DFT results

[r2SCAN] KBa2LaF8 in I4/mmm, No. 139: cell volume (24 atoms) = 445.0 Å³
[HSEsol] Ni3Pd3Ga2 in Pmmm, No. 47 (remark: doubtful): volume of the unit cell (Z = 1) = 103.4 Å³
[r2SCAN] Ni2Al3 in I4/mmm, No. 139: conventional cell volume (Z = 2) = 124.4 Å³, volume per atom = 12.44 Å³
[r2SCAN] Ge3Si2C in P3m1, No. 156: unit cell volume (Z = 1) = 109.1 Å³
[rev-vdW-DF2] SnZnHg2S4 in P-42m, No. 111: cell volume (Z = 1) = 209.1 Å³
[r²SCAN+rVV10] CsBeCrSe3 in Cmcm, No. 63: cell volume = 584.9 Å³, number of formula units Z = 4, volume per atom = 24.37 Å³
[r2SCAN] HoScSe in P4/nmm, No. 129: unit cell volume (Z = 2) = 146.8 Å³
[PET-OMat-S (machine-learned potential)] Mg2NiPd in Fm-3m, No. 225: unit cell volume (Z = 4) = 242.1 Å³
[vdW-DF-cx] KGaSnSe4 in I222: unit cell volume (Z = 2) = 424.1 Å³
[GFN1-xTB (tight binding)] W2Mo2S7Se in P3m1, No. 156 (remark: doubtful: it relaxed to a cell whose proportions differ from the given one's by over 8%): volume of the unit cell = 210.5 Å³, number of atoms in the cell = 12, volume per atom = 17.54 Å³
[PBE] CeRhIn5 in P4/mmm: cell volume = 167.9 Å³, number of atoms in the cell = 7, volume per atom = 23.98 Å³
[r2SCAN] LaYGa2O6 in R32, No. 155: cell volume (hexagonal axes) = 342.0 Å³, number of formula units Z = 3, volume per atom = 11.40 Å³